With r2SCAN+rVV10 with HSE06 band edges, we obtain for F incorporated on the S sublattice in In2Cu2Te3S (space group C2) (under the most favorable growth conditions for the defect) (remark: further charges may be stable) a formation energy at the VBM for charge state +1 of 1.09 eV, a formation energy at the VBM for charge state -1 of 2.11 eV and a formation energy at the VBM for charge state -2 of 3.65 eV.

Calculations on MnGeO3 (manganese metagermanate) (space group C2/c) with r2SCAN+U yield a one-dimensional r.m.s. amplitude of vibration of manganese atoms at 0 K of 0.045 Å, a one-dimensional r.m.s. amplitude of vibration of germanium atoms at 0 K of 0.036 Å and a one-dimensional r.m.s. amplitude of vibration of oxygen atoms at 0 K of 0.057 Å.

With r²SCAN, we obtain for Bi3O4F (space group C2/c) an average volume per atom of 17.6 Å3/atom.

With r²SCAN, we obtain for Al4Pt3PdBa2 (space group P-4m2) an electric field gradient V_zz at Ba of 1.52 ×10²¹ V/m², a Ba quadrupolar asymmetry parameter η_Q of 0.79, a magnitude of the Ba quadrupole coupling constant of 8.65 MHz, a highest pure quadrupole resonance frequency of barium of 4.75 MHz, an electric field gradient V_zz at Pd of 12.5 ×10²¹ V/m² and a Pd quadrupolar asymmetry parameter η_Q of 0.00.